First-principles data

GaTiIrO5 in Cc
functional: r2SCAN+U
cell volume V (32 atoms): 336.6 Å³

AlIn in P4/mmm
functional: PBEsol
unit-cell volume: 42.29 Å³
number of formula units Z: 1

Pt2Al3 in P-3m1
functional: r2SCAN
unit cell volume: 79.59 Å³
number of formula units Z: 1

Ir2AsO5 in C2/m
functional: r2SCAN+rVV10
volume of the conventional unit cell: 366.4 Å³
number of formula units Z: 4
volume per atom: 11.45 Å³

Zn14AuInS16 in I-42m
functional: r2SCANh
cell volume V: 1288 Å³
number of formula units Z: 2

UPTe in I4/mmm
functional: r2SCAN+rVV10
cell volume V (12 atoms): 288.1 Å³

AlHf3N5 in Cm
functional: r2SCAN
volume of the unit cell: 218.0 Å³
number of formula units Z: 2

Rb2Au4Pb in F-43m
functional: PBE
cell volume (Z = 4): 1042 Å³